* ordered Ba0.8Sr0.2O (space group I4/mmm, No. 139): HSE06 hybrid DFT volume of the conventional unit cell 408.4 Å³, number of atoms in the cell 20
* O4SeTe (space group Cc, No. 9): r2SCAN+rVV10 volume of the conventional unit cell (24 atoms) 362.6 Å³
* ordered Mg0.2Hg0.4Cd0.4S (space group Imm2, No. 44): r2SCAN meta-GGA volume of the conventional unit cell (20 atoms) 501.3 Å³
* S3SeSn2 (space group R-3m, No. 166): PET-OMAD-S+D3(BJ) (machine-learned potential) volume of the conventional unit cell (hexagonal axes) 808.3 Å³, number of formula units Z 6
* R8 Si (space group R-3): DFT (PBEsol) volume of the conventional unit cell (hexagonal axes, 24 atoms) 426.2 Å³
* nickel chloride (NiCl2) (space group P21/c, No. 14): rVV10 (remark: doubtful: it relaxed to a cell whose proportions differ from the given one's by over 8%) volume of the conventional unit cell 123.7 Å³, number of formula units Z 2, volume per atom 20.62 Å³
* wurtzite CdTe (space group P63mc, No. 186): r2SCAN meta-GGA volume of the conventional unit cell 141.1 Å³, number of formula units Z 2
* Fe(OH)Cl2·H2O (space group P1, No. 1): HSE06+D3 volume of the conventional unit cell (Z = 1) 107.1 Å³
* rhenium aluminum silicide (Re9Al8Si10) (space group I4mm, No. 107): r2SCAN meta-GGA volume of the conventional unit cell (54 atoms) 723.1 Å³
* nickel ruthenium sulfide (Ni8RuS8) (space group Fm-3m, No. 225): r2SCAN meta-GGA volume of the conventional unit cell 981.9 Å³, number of atoms in the cell 68
* silver sodium iridium hydride (Ag2NaIrH6) (space group Fm-3m, No. 225): r2SCAN+D3(BJ) volume of the conventional unit cell 385.5 Å³, number of atoms in the cell 40, volume per atom 9.637 Å³
* cubic Laves phase Al2La (space group Fd-3m, No. 227): revPBE+D3 volume of the conventional unit cell 511.4 Å³, number of atoms in the cell 24
* iron gold boride (FeAuB8) (space group C2/m, No. 12): PET-OMat-S (machine-learned potential) volume of the conventional unit cell (Z = 2) 168.2 Å³
* hafnium tungsten silicide (HfWSi) (space group P4/nmm, No. 129): rev-vdW-DF2 volume of the conventional unit cell 101.1 Å³, number of atoms in the cell 6
* KAuI2 (space group I4/mcm): r2SCAN+rVV10 volume of the conventional unit cell (Z = 4) 605.6 Å³
* copper titanium molybdenum oxide (CuTi2MoO6) (space group P-1, No. 2): r2SCAN+U volume of the conventional unit cell 481.6 Å³, number of atoms in the cell 40
* yttrium nickel carbide (YNiC2) (space group Amm2, No. 38): rev-vdW-DF2 volume of the conventional unit cell (8 atoms) 96.40 Å³
* K-Ga compound K2Ga3 (space group I4/mmm, No. 139): r2SCAN meta-GGA volume of the conventional unit cell 545.0 Å³, number of atoms in the cell 20
* Al-Nb compound Al2Nb (space group P6/mmm, No. 191): SevenNet-l3i5 (machine-learned potential) volume of the conventional unit cell 48.99 Å³, number of formula units Z 1
* AlIn3NP3 (space group Pmm2, No. 25): r2SCAN+SOC volume of the conventional unit cell (8 atoms) 168.4 Å³, volume per atom 21.05 Å³
* C15 PrPt2: HSE06 hybrid DFT volume of the conventional unit cell (Z = 8) 469.2 Å³
* A15 IrNb3: BLYP volume of the conventional unit cell (Z = 2) 143.2 Å³
* Rb-Au-Zn compound Rb3Au3Zn4 (space group P-3m1, No. 164): r2SCAN meta-GGA volume of the conventional unit cell 296.0 Å³, number of formula units Z 1
* BiScO2 (space group P-1): r2SCAN+rVV10 volume of the conventional unit cell 903.8 Å³, number of atoms in the cell 48, volume per atom 18.83 Å³